crystal  space group  method  result
Na2PH  Cmcm  r2SCAN with spin–orbit coupling  hole-band spin splitting 0.00 meV; valence-band linear Rashba/Dresselhaus spin-splitting coefficient 0.00 eV Å; conduction-band spin splitting Δc 0.00 meV; spin-splitting parameter α of the conduction band 0.00 eV Å
AgBr3KLi  #11  r2SCAN with spin–orbit coupling  hole-band spin splitting 0.00 meV; valence-band linear Rashba/Dresselhaus spin-splitting coefficient 0.00 eV Å; conduction-band spin splitting Δc 0.00 meV; spin-splitting parameter α of the conduction band 0.00 eV Å
O4PdY2  #61  r2SCAN with spin–orbit coupling  hole-band spin splitting 0.00 meV; valence-band linear Rashba/Dresselhaus spin-splitting coefficient 0.00 eV Å; conduction-band spin splitting Δc 0.00 meV; spin-splitting parameter α of the conduction band 0.00 eV Å
Cl5Rb2SeTa  #107  r2SCAN with spin–orbit coupling  hole-band spin splitting 0.00 meV; conduction-band spin splitting Δc 0.00 meV
Al2Ba2CaP4  #12  r2SCAN with spin–orbit coupling  hole-band spin splitting 0.00 meV; valence-band linear Rashba/Dresselhaus spin-splitting coefficient 0.00 eV Å; conduction-band spin splitting Δc 0.00 meV; spin-splitting parameter α of the conduction band 0.00 eV Å
LaSbF8  P21/m  r2SCAN with spin–orbit coupling  hole-band spin splitting 0.00 meV; valence-band linear Rashba/Dresselhaus spin-splitting coefficient 0.00 eV Å; conduction-band spin splitting Δc 0.00 meV; spin-splitting parameter α of the conduction band 0.00 eV Å
ordered RbBr0.8Cl0.2  #139  r2SCAN with spin–orbit coupling  hole-band spin splitting 0.00 meV; valence-band linear Rashba/Dresselhaus spin-splitting coefficient 0.00 eV Å; conduction-band spin splitting Δc 0.00 meV; spin-splitting parameter α of the conduction band 0.00 eV Å
I3O13RbV2  #46  r2SCAN with spin–orbit coupling  hole-band spin splitting 4 meV; conduction-band spin splitting Δc 0.00 meV